Formula	Symmetry	Case	Method	Remark	Result
monoclinic SrAu₂Zn₃	C2/m	-	r²SCAN	-	absorption cross section per unit volume of a small sphere in water from 400 to 700 nm 19 μm²/μm³; absorption cross section per unit volume of a small sphere in water from 700 to 1350 nm 3.1 μm²/μm³
Mg3Ta2O8	C2/c	at 300 K	r²SCAN	-	grain-interior phonon thermal conductivity parallel to a at 100 nm grain size 3.9 W/m·K; b-axis lattice thermal conductivity of a single 100 nm grain 3.3 W/m·K; c-axis κph within one 100 nm crystallite 3.3 W/m·K
cubic Cu₇Ge	Fm3̄m	-	r²SCAN	-	resistivity temperature coefficient α at room temperature 0.36 % per K; ρ(77 K) 1.0 micro-ohm cm; 300 K resistivity of a 8 nm line along the most conductive of the three axes 22 micro-ohm cm; current-weighted carrier mean free path ℓ (300 K) 19 nm; Drude lifetime τD at room temperature 20 fs; carrier thermal conductivity at room temperature according to the Wiedemann–Franz law 120 W/m·K
aluminum contact on silicon, Al(001) on Si(001), with interstitial hydrogen at the interface	-	sheet concentration of 0.42×10¹⁴ atoms/cm²	r²SCAN	an idealized interface; this method failed its lab check	dopant-induced shift of the electron Schottky barrier 0.00 eV
K2NaScAs2	Ibam	-	r2SCAN with spin–orbit coupling	-	band gap Eg including spin-orbit coupling (r2SCAN) 1.56 eV
tetragonal ZrCu₄Zn₈	I4/mmm	-	r²SCAN	-	ħω_p (intraband, unscreened) 4.53 eV; lowest principal unscreened plasma frequency 4.21 eV; lowest-energy plasmon 13.28 eV; plasmonic figure of merit −ε′/ε″ at 633 nm 0.67; solar absorptance of an opaque sample 33 %; visible light transmission (VLT) through a 10 nm film 32 %
orthorhombic BeSiN₂	-	-	r²SCAN	-	magnetic moment 0.00 Bohr magnetons per atom
orthorhombic BaAgCuS₂	Cmme	-	r²SCAN	-	4d-projected electron count per Ag site in the occupied bands 9.8; silver 4d band centre (filled states only, valence band top at zero) -3.93 eV; 5p-projected electron count per Ba site in the occupied bands 6.0; barium 5p band centre (filled states only, valence band top at zero) -13.37 eV; 3d-projected electron count per Cu site in the occupied bands 9.7; copper 3d band centre (filled states only, valence band top at zero) -2.03 eV
NbAg4	I4/m	-2% biaxial strain in the (001) plane	PET-OMAD-S (machine-learned potential)	-	min. optical phonon freq. at Γ (imag. as negative) 118.6 cm^-1
monoclinic Ce₂AuS₄	C2/m	-	r2SCAN+rVV10	-	D(EF) with spin-orbit interaction 1.08 per eV per atom
cubic EuMgZnAl	F4̄3m	at 1.5 GPa	HSE06	-	min. optical phonon freq. at Γ (imag. as negative) 116.0 cm^-1
orthorhombic LiRaYS₃	Cmcm	for T = 600 K	r²SCAN	-	grain-interior phonon thermal conductivity parallel to a at 100 nm grain size 1.5 W/m·K; b-axis lattice thermal conductivity of a single 100 nm grain 0.59 W/m·K; c-axis κph within one 100 nm crystallite 1.2 W/m·K
hexagonal Sm₃CuSiS₇	P6₃	-	r²SCAN	-	single-axis rms displacement u_rms (Sm, 0 K) 0.035 Å; single-axis rms displacement u_rms (Cu, 0 K) 0.048 Å; single-axis rms displacement u_rms (Si, 0 K) 0.047 Å; single-axis rms displacement u_rms (S, 0 K) 0.050 Å
BiSbO3	Pna21	-	GGA-PBEsol	-	me* 0.50 m₀
orthorhombic V₅Sb	Cmmm	-	r²SCAN	-	total spin moment (SOC included) 0.66 μB per formula unit
monoclinic SbAs₂P	Pm	for T = 600 K	r2SCAN+rVV10	-	50% thermal conductivity accumulation frequency 60 cm^-1; 90% thermal conductivity accumulation frequency 95 cm^-1
orthorhombic BaCoF₄	Cmc2₁	-	RPBE	-	calculated lowest direct bandgap 0.94 eV
rhombohedral Au₂SnBi	R3̄m	-	r²SCAN	-	optical reflectivity R at 450 nm 84 %; optical reflectivity R at 550 nm 82 %; optical reflectivity R at 633 nm 80 %; optical reflectivity R at 650 nm 80 %
monoclinic Ag₂AuAlF₆	C2/m	-	r²SCAN	-	convex hull distance ΔE_hull 47 meV atom⁻¹; cohesive energy 3.97 eV per atom; density 6.79 g/cm³; DFT+SOC formation energy -2.160 eV per atom
tetragonal Y₂Ni₄CuP₃	P4̄m2	-	r²SCAN	-	absorptive part of the interband relative permittivity at 3 eV 11; absorptive part of the interband relative permittivity at 5 eV 8.9
Mg2Cu3Zn	P63/mmc	-	r²SCAN	-	zz component of the Mg electric-field-gradient tensor in its principal axis system -0.34 ×10²¹ V/m²; Mg-site field-gradient asymmetry parameter 0.00; absolute value of the nuclear quadrupole coupling constant of magnesium 1.62 MHz; highest-frequency Mg NQR line 0.487 MHz; zz component of the Cu electric-field-gradient tensor in its principal axis system -4.75 ×10²¹ V/m²; Cu-site field-gradient asymmetry parameter 0.52
ZrNiAl-type TbPdAl	-	-	r²SCAN	-	zz component of the Al electric-field-gradient tensor in its principal axis system -1.10 ×10²¹ V/m²; Al-site field-gradient asymmetry parameter 0.30; absolute value of the nuclear quadrupole coupling constant of aluminum 3.91 MHz; highest-frequency Al NQR line 1.15 MHz
hexagonal La₈RuIn₃	P6₃mc	-	r²SCAN	-	5s-projected electron count per In site in the occupied bands 1.2; mean energy of the filled indium 5s states measured from the Fermi level -5.33 eV; 5p-projected electron count per In site in the occupied bands 2.2; mean energy of the filled indium 5p states measured from the Fermi level -1.30 eV
hexagonal Sr₄Zn₃Si₅	P6̄m2	-	r²SCAN	-	unscreened plasma frequency 3.36 eV; r.m.s. Fermi speed 6.04 ×10⁵ m/s; product of electrical resistivity ρ and carrier mean free path λ 29.7 ×10⁻¹⁶ Ω m²; ωp,min 0.39 eV; Drude plasma energy (maximum over directions) 4.10 eV; figure of merit ρλ along the optimal transport axis 20.1 ×10⁻¹⁶ Ω m²
cubic VPd₃	Pm3̄m	-	LDA	-	mean density of states in a window of roughly ±0.4 eV centred on EF 1.061 states/eV per atom; degree of spin polarisation around EF 72.04 %; max. atomic spin moment ms 1.208 μB
Zn2Sn2AsP3	C2	-	r²SCAN	-	arsenic 4s band centre (filled states only, valence band top at zero) -10.78 eV; 4p-projected electron count per As site in the occupied bands 4.0; arsenic 4p band centre (filled states only, valence band top at zero) -2.70 eV; 3p-projected electron count per P site in the occupied bands 4.1; phosphorus 3p band centre (filled states only, valence band top at zero) -3.01 eV
Chevrel-phase Mo₃Te₄	-	+1.6% equibiaxial strain in (112̄0), other strain components zero	r²SCAN	-	strain energy 3.293 meV atom⁻¹; mean biaxial stress (tension positive) 1.196 GPa
monoclinic NdTaO₄	P2/c	-	r²SCAN	-	electron effective mass at 4° from [101̄] 1.1 m₀; electron effective mass at 6° from [101] 1.9 m₀; electron m* (∥ b) 2.0 m₀
monoclinic Sr₃Pd₄Sn₂	C2/m	-	r²SCAN	-	elastic stiffness C11 78.0 GPa; elastic stiffness C12 39.0 GPa; elastic stiffness C13 40.6 GPa; elastic stiffness C22 118 GPa; elastic stiffness C23 60.4 GPa; elastic stiffness C33 101 GPa
Si₀.₃₉Y₀.₃₄Al₀.₂₇O₀.₈₆₅N₀.₅₅₃ glass	-	-	r²SCAN	a learned potential made the glass	calculated Eg (with band tails) 3.384 eV
Sc2O2S	P-3m1	-	sX-LDA	-	calculated energy band gap 2.93 eV
monoclinic Mg₂NiSbO₆	P2₁/m	-	r2SCAN+U	-	Pugh's ductility index (B/G) 2.11; longitudinal wave speed cL 7.06 km s⁻¹; S-wave velocity VS 3.81 km s⁻¹; average speed of sound 4.25 km s⁻¹; Debye temp. 585 K; minimum lattice thermal conductivity 1.7 W/m·K